Computed values

| Formula | Symmetry | Method | Remark | Formation energy [eV per atom] | observed |
|---|---|---|---|---|---|
| C₁₀H₂₄Br₆Ga₂P₂ | P-1 | r2SCAN+rVV10 | - | -0.4 | - |
| GeO2 | R32 | r2SCAN | - | -1.7 | GeO2 (phase not stated): formation enthalpy = -536.8 kJ/mol (298 K) |
| K2CdGeO4 | I-42m | r2SCAN | - | -1.7 | - |
| BCTa₂ | Pmmn | r2SCAN | - | -0.8 | - |
| livingstonite (HgS₈Sb₄) | - | PBEsol | - | -0.3 | - |
| AgCu₄Zn₅ | P4/mmm | r2SCAN | - | -0.1 | - |
| Ba₂ClO₃Tm | P4/nmm | r2SCAN | - | -3.3 | - |
| Cu₂H₄RbTl | F-43m | LDA | - | 0.0 | - |
| As₃BGa₃N | Cm | MS0 | doubtful: it includes the strain energy of another functional's geometry | -0.1 | - |
| Ni₃O₅Ti | R-3m | r2SCAN+U | - | -1.9 | - |
| YAB (Al₃B₄O₁₂Y) | - | HSEsol | - | -3.0 | - |
| CuSCN | Pbca | r2SCAN | - | 0.1 | - |
| Ca₈Cr₃O₂₄RhV₄ | P-1 | r2SCAN+U | - | -2.8 | - |
| HfNbSe₂Te₂ | P-3m1 | rVV10 | - | -0.8 | - |
| Cd₂La₂NSb₂ | I4/mmm | HSE06 | - | -0.7 | - |
| Fe₆GeZn | P4/mmm | HSE06 | doubtful: it relaxed to a cell whose proportions differ from the given one's by over 8% | -0.1 | - |
| Na₃O₁₄Ti₆ | Pm | r2SCAN | - | -2.9 | - |
| Cu₂PdPt₅ | I4/mmm | PET-OMat-S (machine-learned potential) | - | -0.1 | - |
| Cs₈GeS₁₆Zn₁₁ | P1 | r2SCAN | - | -1.1 | - |
| AgLa₅Pt₂ | I4/mcm | r2SCAN | - | -0.7 | - |
| CaFe4Sb12 | Im-3 | revPBE | - | -0.1 | - |
| HfS₁₄Ti₆ | R-3 | HSE06+D3 | - | -1.5 | - |
| Ca₂Li₃Pb₃Yb | P-6m2 | r2SCAN | - | -0.6 | - |
| CsCuF₃ | I4/mcm | r2SCAN+U | - | -2.4 | - |